Simulation summary

Q: What does PBE give for S (space group P3$_{2}$21, #154) (remark: doubtful)?
A: The cell volume (3 atoms) is 102.0 Å³ and the volume per atom is 34.01 Å³.

Task: estimate the PET-MAD-S 1.6 (machine-learned potential) result for InSeS (space group C2/m, #12).
Answer: cell volume (Z = 4) 285.3 Å³ and volume per atom 23.77 Å³

Q: What does HSE06 give for BaCa$_{2}$MgSi$_{2}$O$_{8}$ (space group P-3, #147)?
A: The cell volume (14 atoms) is 174.4 Å³ and the volume per atom is 12.46 Å³.

Task: estimate the PET-OMAD-S (machine-learned potential) result for Sc$_{3}$GaO$_{6}$ (space group R3, #146).
Answer: cell volume (hexagonal axes, Z = 3) 331.7 Å³

Q: What does PBEsol give for Zr$_{3}$NbAl$_{2}$C$_{2}$ (space group P3m1, #156)?
A: The cell volume (8 atoms) is 129.8 Å³.

Q: What does r2SCAN+rVV10 give for 2H-NbSe$_{2}$ (space group P6$_{3}$/mmc, #194)?
A: The cell volume is 135.7 Å³, the number of atoms in the cell is 6 and the volume per atom is 22.61 Å³.

Task: estimate the r2SCAN result for CaPt$_{4}$Au (space group F-43m, #216).
Answer: cell volume (24 atoms) 426.5 Å³

Q: What does PET-OMat-S (machine-learned potential) give for Ti4NbW3Cu4 (space group I4mm)?
A: The cell volume is 360.5 Å³ and the number of atoms in the cell is 24.

Task: estimate the r2SCAN+D3(BJ) result for MgSnAs$_{2}$ (space group Pna2$_{1}$, #33).
Answer: cell volume (16 atoms) 435.9 Å³

Q: What does r2SCAN give for KHgF3 (space group R3c)?
A: The cell volume (hexagonal axes) is 522.6 Å³ and the number of atoms in the cell is 30.

Q: What does rev-vdW-DF2 give for Mg$_{3}$GeO$_{4}$ (space group Cm, #8)?
A: The cell volume (16 atoms) is 173.8 Å³.

Q: What does LDA give for stannite Cu$_{2}$CdGeSe$_{4}$ (space group I-42m, #121)?
A: The cell volume (16 atoms) is 354.6 Å³.

Task: estimate the r2SCAN result for Nb (space group Im-3m, #229).
Answer: cell volume (2 atoms) 36.06 Å³

Task: estimate the PET-OMAD-S (machine-learned potential) result for In$_{2}$AlP$_{3}$ (space group C2/m, #12).
Answer: cell volume 230.7 Å³ and number of atoms in the cell 12

Task: estimate the PET-OMAD-S (machine-learned potential) result for NbIr (space group Pmma, #51).
Answer: cell volume 62.45 Å³ and number of formula units Z 2

Q: What does r2SCAN+U give for ZnMn$_{3}$O$_{6}$ (space group R3, #146)?
A: The cell volume (hexagonal axes) is 300.9 Å³ and the number of formula units Z is 3.

Task: estimate the CHGNet 0.3.0 (machine-learned potential) result for TiV$_{2}$NbO$_{8}$ (space group Cmmm, #65).
Answer: cell volume (24 atoms) 264.1 Å³

Q: What does r2SCAN+U+rVV10 give for Mg$_{4}$NiO$_{4}$(OH)$_{2}$ (space group P-3m1, #164)?
A: The cell volume (13 atoms) is 113.1 Å³.

Task: estimate the r2SCAN result for Al$_{4}$SbAs$_{3}$ (space group P-43m, #215).
Answer: cell volume 195.5 Å³ and number of formula units Z 1

Q: What does PET-OMat-S (machine-learned potential) give for PbCdS$_{2}$ (space group R3m, #160)?
A: The cell volume (hexagonal axes) is 369.8 Å³, the number of atoms in the cell is 12 and the volume per atom is 30.82 Å³.

Q: What does MACE-MPA-0 (machine-learned potential) give for YLaIrZn (space group F-43m, #216)?
A: The cell volume is 366.4 Å³ and the number of atoms in the cell is 16.

Task: estimate the r2SCAN result for LiMgV$_{4}$N$_{6}$ (space group P6$_{3}$22, #182).
Answer: cell volume (Z = 2) 204.0 Å³ and volume per atom 8.500 Å³

Task: estimate the PBE+D3(BJ) result for beta-NaFeO2-type MgSiN$_{2}$.
Answer: cell volume (Z = 4) 169.0 Å³

Task: estimate the PET-OMat-S (machine-learned potential) result for MnRhPtAl (space group F-43m).
Answer: cell volume (16 atoms) 228.2 Å³

Q: What does HSE06 give for TlSbTe2 (space group R3m)?
A: The cell volume (hexagonal axes) is 412.1 Å³ and the number of atoms in the cell is 12.

Q: What does r2SCAN give for PdZrF$_{6}$ (space group R-3, #148)?
A: The cell volume (hexagonal axes) is 371.3 Å³, the number of formula units Z is 3 and the volume per atom is 15.47 Å³.

Task: estimate the r2SCAN+D4 result for K3Au3P2 (space group R-3m).
Answer: cell volume (hexagonal axes, Z = 3) 630.9 Å³ and volume per atom 26.29 Å³

Q: What does LDA give for CuCdAlSe$_{3}$ (space group Cm, #8)?
A: The cell volume (Z = 2) is 273.7 Å³ and the volume per atom is 22.81 Å³.

Task: estimate the HSE06 result for CsSeO4 (space group P-1).
Answer: cell volume (12 atoms) 261.5 Å³ and volume per atom 21.79 Å³

Task: estimate the r2SCAN result for In$_{8}$GaSn$_{6}$ (space group R-3, #148).
Answer: cell volume (hexagonal axes, Z = 3) 1240 Å³ and volume per atom 27.55 Å³

Q: What does r2SCAN+rVV10 give for Ni$_{5}$SiTe$_{2}$ (space group I4/mmm, #139)?
A: The cell volume is 248.8 Å³, the number of atoms in the cell is 16 and the volume per atom is 15.55 Å³.

Task: estimate the HISS result for Cs$_{4}$K$_{2}$Rb$_{2}$SeS$_{3}$ (space group Fmm2, #42).
Answer: cell volume (48 atoms) 2014 Å³